Simulation summary

[r²SCAN] Ca3Si2P4 (space group #14), absolute temperature 600 K: lattice thermal conductivity = 3.2 W/(m K), isotopically pure lattice thermal conductivity = 3.2 W/(m K), lattice thermal conductivity in 100 nm grains = 2.4 W/(m K), lattice thermal diffusivity = 1.8 mm²/s, isochoric heat capacity = 1.83 MJ/(m³ K), heat capacity weighted anharmonic linewidth percent of frequency = 2.0
[r²SCAN+rVV10] Sr2CaTe3 (space group #164), absolute temperature 300 K: lattice thermal conductivity (a) = 6.4 W/(m K), lattice thermal conductivity (b) = 6.4 W/(m K), lattice thermal conductivity (c) = 6.7 W/(m K)
[r²SCAN+U] CoBO3 (space group #167), absolute temperature 300 K: lattice thermal conductivity = 71 W/(m K), isotopically pure lattice thermal conductivity = 71 W/(m K), lattice thermal conductivity in 100 nm grains = 33 W/(m K), lattice thermal diffusivity = 24 mm²/s, isochoric heat capacity = 2.98 MJ/(m³ K), heat capacity weighted anharmonic linewidth percent of frequency = 0.43
[r²SCAN] BaAuF6 (space group #2), absolute temperature 300 K: lattice thermal conductivity (a) = 2.1 W/(m K), lattice thermal conductivity (b) = 1.9 W/(m K), lattice thermal conductivity (c) = 1.8 W/(m K)
[r²SCAN] Li4SrBi2 (space group #166), absolute temperature 300 K: lattice thermal conductivity (a) = 2.7 W/(m K), lattice thermal conductivity (b) = 2.7 W/(m K), lattice thermal conductivity (c) = 1.6 W/(m K)
[r²SCAN] Hf2TiO6 (space group #136), absolute temperature 300 K: lattice thermal conductivity = 7.4 W/(m K), isotopically pure lattice thermal conductivity = 7.4 W/(m K), lattice thermal conductivity in 100 nm grains = 5.1 W/(m K), lattice thermal diffusivity = 2.7 mm²/s, isochoric heat capacity = 2.69 MJ/(m³ K), heat capacity weighted anharmonic linewidth percent of frequency = 3.2
[r²SCAN] PdF4 (space group #43), absolute temperature 300 K: lattice thermal conductivity (a) = 3.9 W/(m K), lattice thermal conductivity (b) = 5.2 W/(m K), lattice thermal conductivity (c) = 2.8 W/(m K)
[r²SCAN] NaBa3TaO6 (space group R-3c), at 600 K: lattice thermal conductivity (a) = 1.9 W/(m K), lattice thermal conductivity (b) = 1.9 W/(m K), lattice thermal conductivity (c) = 2.0 W/(m K)
[r²SCAN+rVV10] Sr3Ga2As4 (space group #15), absolute temperature 600 K: lattice thermal conductivity = 0.98 W/(m K), isotopically pure lattice thermal conductivity = 0.98 W/(m K), lattice thermal conductivity in 100 nm grains = 0.83 W/(m K), lattice thermal diffusivity = 0.63 mm²/s, isochoric heat capacity = 1.54 MJ/(m³ K), heat capacity weighted anharmonic linewidth percent of frequency = 4.0
[r²SCAN+rVV10] VSb3Se8 (space group #166), absolute temperature 300 K (remark: metallic, and in good metals electrons carry most of the heat; the lattice part leaves out scattering by electrons, so may be too high): lattice thermal conductivity = 6.2 W/(m K), isotopically pure lattice thermal conductivity = 6.3 W/(m K), lattice thermal conductivity in 100 nm grains = 3.6 W/(m K), lattice thermal diffusivity = 4.0 mm²/s, isochoric heat capacity = 1.54 MJ/(m³ K), heat capacity weighted anharmonic linewidth percent of frequency = 1.3
[r²SCAN] Na4IrO4 (space group #87), absolute temperature 300 K: lattice thermal conductivity = 4.6 W/(m K), isotopically pure lattice thermal conductivity = 4.6 W/(m K), lattice thermal conductivity in 100 nm grains = 3.5 W/(m K), lattice thermal diffusivity = 1.8 mm²/s, isochoric heat capacity = 2.61 MJ/(m³ K), heat capacity weighted anharmonic linewidth percent of frequency = 2.9
[r²SCAN] LaBiAl2O6 (space group #44), absolute temperature 300 K: lattice thermal conductivity = 4.3 W/(m K), isotopically pure lattice thermal conductivity = 4.3 W/(m K), lattice thermal conductivity in 100 nm grains = 3.5 W/(m K), lattice thermal diffusivity = 1.5 mm²/s, isochoric heat capacity = 2.85 MJ/(m³ K), heat capacity weighted anharmonic linewidth percent of frequency = 3.6